Simulation summary

crystal & symmetry & theory & result \\
\hline
LaMgPtGe$_{2}$ & I$\bar{4}$m2, tetragonal & DFT (r2SCAN) & distance to the convex hull 0.0 meV per atom; cohesive energy per atom 4.71 eV per atom; N(E$_{F}$) 0.26 per eV per atom; γ$_{band}$ 3.05 mJ/(mol K²); calculated density 8.35 g/cm^3; formation energy with SOC -0.883 eV per atom \\
Pt$_{7}$Ag & Fm$\bar{3}$m, cubic & DFT (r2SCAN) & distance to the convex hull 6 meV per atom; cohesive energy per atom 5.34 eV per atom; N(E$_{F}$) 1.24 per eV per atom; γ$_{band}$ 23.36 mJ/(mol K²); calculated density 19.84 g/cm^3; formation energy with SOC -0.011 eV per atom \\
YMg & Cmmm, orthorhombic & DFT (r2SCAN) & distance to the convex hull 42 meV per atom; cohesive energy per atom 2.99 eV per atom; N(E$_{F}$) 0.56 per eV per atom; γ$_{band}$ 2.66 mJ/(mol K²); calculated density 3.37 g/cm^3 \\
MnSbSe$_{4}$ & P2/m, monoclinic & r²SCAN+rVV10 & distance to the convex hull 37 meV per atom; cohesive energy per atom 3.27 eV per atom; N(E$_{F}$) 0.36 per eV per atom; γ$_{band}$ 5.04 mJ/(mol K²); calculated density 5.75 g/cm^3; formation energy with SOC -0.423 eV per atom \\